With DFT (r2SCAN), we obtain for Y2Fe3Ir2B4 (Fmmm) a net magnetic moment μ of 0.00 μB/atom.
Calculations on Ti5In2Bi (I4/mmm) with DFT (r2SCAN) yield a net magnetic moment μ of 0.00 μB/atom.
Calculations on CuHgMn2O6 (C2/m) with r2SCAN+U yield a net magnetic moment μ of 0.00 μB/atom.
With DFT (r2SCAN), we obtain for Ni7Rh3 (C2/m) a net magnetic moment μ of 0.88 μB/atom.
Calculations on LaMo2Si2C (P4/mmm) with DFT (r2SCAN) yield a net magnetic moment μ of 0.00 μB/atom.
With DFT (r2SCAN), we obtain for PrZn3MnN4 (P-42m) (remark: 4f moments left out) a net magnetic moment μ of 0.44 μB/atom.
With r2SCAN+U, we obtain for Cu11Nb6O26 (P-1) a net magnetic moment μ of 0.00 μB/atom.
When MnCr2O4 (Fd-3m) is measured, the saturation moment per atom is 0.171 μB (spinel, net moment below Curie temperature, conical spiral structure). Calculations on MnCr2O4 (Fd-3m) with DFT (r2SCAN) yield a net magnetic moment μ of 0.29 μB/atom.